First-principles data

Calculations on Co<sub>2</sub>HfGa in P4/mmm, No. 123 with r²SCAN yield a unit cell volume of 54.40 Å³ and a number of atoms in the cell of 4.

Calculations on Ca2PtSi in Cmcm with HSE06 yield a unit cell volume of 353.8 Å³ and a number of atoms in the cell of 16.

Calculations on NbMo<sub>5</sub> in Cmmm, No. 65 with r2SCAN+SOC yield a unit cell volume (12 atoms) of 191.8 Å³ and a volume per atom of 15.98 Å³.

Calculations on PbZnSSe in P4/mmm, No. 123 with PET-OMat-S (machine-learned potential) yield a unit cell volume of 96.55 Å³ and a number of atoms in the cell of 4.

With PET-OMat-S (machine-learned potential), we obtain for cobalt digermanide (CoGe<sub>2</sub>) in I4/mcm, No. 140 a unit cell volume (Z = 4) of 170.4 Å³ and a volume per atom of 14.20 Å³.

With r²SCAN, we obtain for W<sub>4</sub>Ni<sub>2</sub>C in Fd-3m, No. 227 a unit cell volume (Z = 16) of 1420 Å³.

Calculations on Li3NiO2 in P42/mnm with r²SCAN yield a unit cell volume (12 atoms) of 128.2 Å³ and a volume per atom of 10.68 Å³.

With PBE, we obtain for CdS in P63mc a unit cell volume of 424.6 Å³ and a number of atoms in the cell of 16.

With HSE06, we obtain for MgNi<sub>2</sub>O<sub>4</sub> in I4<sub>1</sub>/amd, No. 141 a unit cell volume (28 atoms) of 275.8 Å³.

With r2SCAN+rVV10, we obtain for CuAsSe2 in P3m1 a unit cell volume of 83.12 Å³ and a number of formula units Z of 1.

With PBEsol, we obtain for Ca<sub>3</sub>ScNSb<sub>2</sub> in Immm, No. 71 a unit cell volume of 330.4 Å³, a number of formula units Z of 2 and a volume per atom of 23.60 Å³.

With r²SCAN, we obtain for PrIr2Si2 in Pnma a unit cell volume of 373.6 Å³ and a number of formula units Z of 4.